Simulation summary

Q: What does r2SCAN+rVV10 give for In7GaP8 (F-43m) (at 600 K)?
A: The κ$_{lat}$ is 17 W/(m·K), the isotopically pure lattice thermal conductivity is 17 W/(m·K), the lattice thermal conductivity at a grain size of 100 nm is 6.5 W/(m·K), the phonon thermal diffusivity is 10 mm²/s, the constant-volume heat capacity is 1.63 MJ/(m³ K) and the heat-capacity-weighted mean anharmonic linewidth relative to frequency (%) is 0.87.

Q: What does r²SCAN give for Ba2Y(BO3)2Cl (P21/m) (at 300 K)?
A: The lattice thermal conductivity along the a axis is 1.4 W/(m·K), the lattice thermal conductivity κ$_l$ in the b direction is 1.5 W/(m·K) and the lattice thermal conductivity along the c axis is 1.1 W/(m·K).

Q: What does r2SCAN+rVV10 give for CaGeSe$_2$ (Pmn2$_1$) (at T = 300 K)?
A: The κ$_{lat}$ is 1.6 W/(m·K), the isotopically pure lattice thermal conductivity is 1.6 W/(m·K), the lattice thermal conductivity at a grain size of 100 nm is 1.4 W/(m·K), the phonon thermal diffusivity is 0.98 mm²/s, the constant-volume heat capacity is 1.62 MJ/(m³ K) and the heat-capacity-weighted mean anharmonic linewidth relative to frequency (%) is 7.2.

Task: estimate the r²SCAN result for zircon-type DyVO$_4$ (at T = 300 K).
Answer: lattice thermal conductivity along the a axis 7.7 W/(m·K), lattice thermal conductivity κ$_l$ in the b direction 7.7 W/(m·K) and lattice thermal conductivity along the c axis 9.6 W/(m·K)

Q: What does r²SCAN give for Sc$_2$OSe$_2$ (C2/m) (at T = 600 K)?
A: The κ$_{lat}$ is 3.5 W/(m·K), the isotopically pure lattice thermal conductivity is 3.6 W/(m·K), the lattice thermal conductivity at a grain size of 100 nm is 2.6 W/(m·K), the phonon thermal diffusivity is 1.8 mm²/s, the constant-volume heat capacity is 1.97 MJ/(m³ K) and the heat-capacity-weighted mean anharmonic linewidth relative to frequency (%) is 3.6.

Task: estimate the r²SCAN result for Ba$_3$HfZr$_2$O$_9$ (P$\bar{3}$m1) (at T = 300 K).
Answer: lattice thermal conductivity along the a axis 4.8 W/(m·K), lattice thermal conductivity κ$_l$ in the b direction 4.8 W/(m·K) and lattice thermal conductivity along the c axis 4.3 W/(m·K)

Task: estimate the r²SCAN result for SrLaMgTaO6 (Pc) (at 300 K).
Answer: lattice thermal conductivity along the a axis 3.7 W/(m·K), lattice thermal conductivity κ$_l$ in the b direction 3.1 W/(m·K) and lattice thermal conductivity along the c axis 3.6 W/(m·K)

Q: What does r2SCAN+rVV10 give for BiCuO$_2$ (P2$_1$/m) (at T = 300 K)?
A: The κ$_{lat}$ is 5.4 W/(m·K), the isotopically pure lattice thermal conductivity is 5.4 W/(m·K), the lattice thermal conductivity at a grain size of 100 nm is 3.4 W/(m·K), the phonon thermal diffusivity is 2.4 mm²/s, the constant-volume heat capacity is 2.22 MJ/(m³ K) and the heat-capacity-weighted mean anharmonic linewidth relative to frequency (%) is 3.1.

Q: What does r2SCAN+U give for hexagonal MnInO$_3$ (P6$_3$cm) (at T = 600 K)?
A: The lattice thermal conductivity along the a axis is 2.7 W/(m·K), the lattice thermal conductivity κ$_l$ in the b direction is 2.7 W/(m·K) and the lattice thermal conductivity along the c axis is 3.6 W/(m·K).

Q: What does r2SCAN+U give for Na$_3$Ni(CO$_3$)(PO$_4$) (P2$_1$/m) (at T = 300 K)?
A: The κ$_{lat}$ is 2.0 W/(m·K), the lattice thermal conductivity at a grain size of 100 nm is 1.8 W/(m·K) and the constant-volume heat capacity is 2.54 MJ/(m³ K).

Q: What does r²SCAN give for trigonal Y$_2$O$_2$S (at T = 300 K)?
A: The lattice thermal conductivity along the a axis is 18 W/(m·K), the lattice thermal conductivity κ$_l$ in the b direction is 18 W/(m·K) and the lattice thermal conductivity along the c axis is 13 W/(m·K).

Task: estimate the r²SCAN result for SrMn2As2 (I4/mmm) (at 300 K).
Answer: κ$_{lat}$ 3.3 W/(m·K), isotopically pure lattice thermal conductivity 3.3 W/(m·K), lattice thermal conductivity at a grain size of 100 nm 2.5 W/(m·K), phonon thermal diffusivity 1.8 mm²/s, constant-volume heat capacity 1.81 MJ/(m³ K) and heat-capacity-weighted mean anharmonic linewidth relative to frequency (%) 1.7